DFT results

Within DFT (r2SCAN), RbLiV2O6 (space group C2/c, #15) is found to have an EFG Vzz (Rb) of 5.09 ×10²¹ V/m², a Rb quadrupolar asymmetry parameter ηQ of 0.38, an abs(CQ) for Rb of 16.4 MHz, a frequency of the uppermost Rb NQR line of 8.40 MHz, an EFG Vzz (Li) of 0.114 ×10²¹ V/m² and a Li quadrupolar asymmetry parameter ηQ of 0.86.
Free holes in alpha-Na2MgPb was studied in HSE06 with spin–orbit coupling, where its Seebeck coefficient at 600 K and a carrier concentration of 1e+18 cm⁻³ equals -5 μV/K, its Seebeck coefficient at 600 K and a carrier concentration of 1e+19 cm⁻³ equals -3 μV/K, its Seebeck coefficient at 600 K and a carrier concentration of 1e+20 cm⁻³ equals 17 μV/K and its Seebeck coefficient at 600 K and a carrier concentration of 1e+21 cm⁻³ equals 39 μV/K.